First-principles data

compound  space group  system  expt.  method  remark  result
Ca$_2$Cu$_3$Ir  R-3m, rhombohedral  -  -  r²SCAN  -  mean Bader basin volume (Ca) 13.0 Å³; mean Bader basin volume (Ir) 25.3 Å³; mean Bader basin volume (Cu) 16.4 Å³
Al$_2$Se$_5$  C2/m, monoclinic  2D form, 1L  -  LDA  doubtful: it includes the strain energy of another functional's geometry  formation energy -0.5 eV/atom
Ca$_2$Ni$_3$Sn$_5$  Cmc2$_1$, orthorhombic  -  -  r²SCAN  -  electrons per atom (filled shells, Ni 3d) 9.0; band centre from the Fermi level (filled shells, Ni 3d) -1.80 eV; electrons per atom (filled shells, Sn 5s) 1.6; band centre from the Fermi level (filled shells, Sn 5s) -7.44 eV; electrons per atom (filled shells, Sn 5p) 3.0; band centre from the Fermi level (filled shells, Sn 5p) -3.07 eV
Se$_5$SnZn$_3$  C222$_1$, orthorhombic  -  -  r2SCAN+rVV10  -  magnetic moment 0.0 μB/atom
O$_{13}$Sn$_3$Ta$_4$  R3, rhombohedral  (10-11)-oriented surface  -  r²SCAN  -  surface energy 0.9 J/m2
GaOZr$_3$  Cmcm, orthorhombic  -  -  SevenNet-0 (machine-learned potential)  -  shear modulus (Hill average) 41.44 GPa; Young's modulus (Hill average) 113.5 GPa; Poisson's ratio (Hill average) 0.370; longitudinal speed of sound in a polycrystal 5.358 km/s; transverse speed of sound in a polycrystal 2.437 km/s; elastic Debye temperature 317.4 K
Al$_5$Y  P6$_3$22, hexagonal  -  -  r²SCAN  -  states at the Fermi level per eV per atom of its element (Y 4d) 0.67; states at the Fermi level per eV per atom of its element (Al 3p) 0.21
AsGeInS  P3m1, trigonal  -  -  r2SCAN+rVV10  -  highest phonon frequency 323 cm-1; highest longitudinal phonon frequency at gamma 301 cm-1; mean phonon frequency 179 cm-1; Debye temperature of the mean phonon frequency 343 K; widest phonon gap 63 cm-1; zero point energy 33.2 meV/atom
CCoInNi$_2$  P4/mmm, tetragonal  -  -  r2SCAN + SOC  -  magnetic anisotropy energy 0.48 meV per magnetic atom; magnetic anisotropy field 12 T; magnetic hardness parameter 4.51; bound on the energy product 17 kJ/m³; spin magnetisation 0.29 T
PdSb$_2$Tb  P4/nmm, tetragonal  -  -  r²SCAN  -  interband ε2 (3 eV) 13; interband ε2 (5 eV) 7.1
PtPd2  Cmcm  on the lattice of PtNi2  -  r2SCAN+rVV10  -  density of states within about 0.2 eV of the Fermi level 1.353 states/eV per atom
Al$_7$As$_4$Sb$_3$  R3, rhombohedral  +1.6% strain applied along the [0001] axis  -  MACE-MPA-0 (machine-learned potential)  -  volume 26 Å³/atom
AuInLa$_2$Ru  P2$_1$/m, monoclinic  -  -  r²SCAN  -  unscreened plasma energy of free electrons 2.68 eV; least unscreened plasma energy over polarisations 2.56 eV; lowest plasmon 11.42 eV; plasmonic quality −ε1/ε2 at 633 nm 0.05; sunlight absorbed by an opaque piece 42 %; daylight through a 10 nm film 22 %
high-temperature monoclinic bismuth orthophosphate  -  -  -  r²SCAN  -  hole Frohlich coupling 3.53; hole polaron binding 195 meV; hole polaron mass 2.5 m_e; mean longitudinal polar phonon 52 meV
CaSb$_2$Sr$_2$  P-3m1, trigonal  -  -  r2SCAN+rVV10 and r2SCAN  -  electron Frohlich coupling 0.929; electron polaron binding 19 meV; electron polaron mass 0.48 m_e; hole Frohlich coupling 0.972; hole polaron binding 20 meV; hole polaron mass 0.42 m_e
Mn5Rh6Sb  Immm  -  -  r²SCAN  -  magnetisation 1.51 T; spin polarisation at Fermi level 45 %
Hf$_2$InN  R3m, rhombohedral  -  -  PET-OMAD-S (machine-learned potential)  -  lowest optical phonon at the zone centre (negative if imaginary) 71.36 cm⁻¹
zinc monoxide  I4cm, tetragonal  -  ZnO (P63mc): density 5.67 g/cm³ (298 K); ZnO (hexagonal, P63mc): shear modulus 45 GPa (293 K, polycrystal average from single-crystal data), Poisson's ratio 0.358 (293 K, polycrystal average from single-crystal data); ZnO (wurtzite, P63mc): Young's modulus 124 GPa; ZnO (zincite, P63mc): bulk modulus 142.6 GPa (single crystal, 298 K, adiabatic, constant electric field)  r²SCAN  -  shear modulus 34.8 GPa; Young's modulus 96.0 GPa; Poisson ratio 0.38; density 5.11 g/cm³; hydrostatic bulk modulus 132 GPa; universal anisotropy index 1.8
As$_2$Cu$_3$O$_8$  P-1, triclinic  -  -  PBEsol  not the ground state  density of states within about 0.4 eV of the Fermi level 0.267 states/eV per atom; spin polarisation near the Fermi level 12.56 %; largest spin moment on one atom 0.540 μB
Bi$_2$Cu$_2$InO$_4$S$_2$  I4/mmm, tetragonal  -  -  r2SCAN+rVV10  -  field gradient Vzz (Bi) -29.0 ×10²¹ V/m²; field gradient's asymmetry (Bi) 0.00; quadrupole coupling size (Bi) 296 MHz; highest NQR line (Bi) 49.3 MHz; field gradient Vzz (Cu) 3.13 ×10²¹ V/m²; field gradient's asymmetry (Cu) 0.00
Rh$_7$Sn$_6$Y$_4$  Im-3m, cubic  -  -  r²SCAN  -  electron phonon coupling lambda 0.34; three lowest branches share of lambda 8 %; superconducting temperature 0.00 K; superconducting temperature anisotropic 0.00 K; Sommerfeld coefficient with phonon enhancement 29 mJ/(K² mol of formula units); states of both spins at Fermi level 0.53 per eV per atom
KLaTe$_4$Th$_2$  R-3m, rhombohedral  -  -  PBEsol  -  volume 33 Å³/atom
LaAs2  Cc  Te on As's site, site 4a at 0.2 0.38 0.1, in the growth that favours it most  -  r2SCAN with HSE06 band edges  further charges may be stable  formation energy with Fermi level in mid gap 0.20 eV
Ce$_3$Na$_3$S$_8$Sn  R-3m, rhombohedral  -  -  r2SCAN+rVV10  -  largest spin moment within a sphere 0.88 μB
Al (111)/Ho (0001) interface  -  -  -  r2SCAN+rVV10  -  work of separation 2.66 J/m²; shortest distance across 2.88 Å; contact potential 0.783 eV
BeP$_4$Si$_2$Zn  I-4, tetragonal  -  -  G0W0@r2SCAN (with r2SCAN's spin-orbit coupling added)  -  computed least direct gap by G0W0 with spin-orbit coupling 2.15 eV; computed excess of the least direct gap over the band gap by G0W0 with spin-orbit coupling 0.00 eV
Co$_2$Ru$_2$SbSc$_2$Sn  P4mm, tetragonal  double counting: fixed, bands: r2scan, kelvin: 600  -  r2SCAN+DMFT at 600 K with a fixed double counting  -  magnetic ions' share of the states at the poorer edge of the gap by DMFT, taken as 0 if there is no gap or a wide band sets it 0.00 %
monoclinic HfO$_2$ (10-1)/Sr$_3$SiO$_5$ (100) interface, lattice match 2  -  -  -  r2SCAN+rVV10  -  work of separation 1.82 J/m²; shortest distance across 2.05 Å; interface dipole 1.44 eV
O$_4$TaTi  P2$_1$, monoclinic  -  -  SCAN  -  computed least direct gap 0.08 eV
NiRb$_2$Sb$_2$  Cmcm, orthorhombic  -  -  PBEsol  -  bulk modulus 18 GPa
lead aluminate  Ama2, orthorhombic  (100)-oriented surface  -  r²SCAN  -  surface energy 1.1 J/m2
Pd$_6$SbZn$_5$  Cmmm, orthorhombic  -  -  r²SCAN  -  states at Fermi level with spin-orbit coupling 0.36 per eV per atom